Simulation summary

Q: What does r2SCAN give for the (103) facet of tetragonal Er1 Ge2 Ni2 (I4/mmm, tetragonal) (non-spin-polarized)?
A: The surface energy per unit area is 1.2 J m-2.

Q: What does r2SCAN give for orthorhombic Ca3 La1 Sn2 (Pmc21, orthorhombic)?
A: The average atomic basin volume of calcium from Bader analysis is 17.1 Å³, the average atomic basin volume of lanthanum from Bader analysis is 30.2 Å³ and the average atomic basin volume of tin from Bader analysis is 57.4 Å³.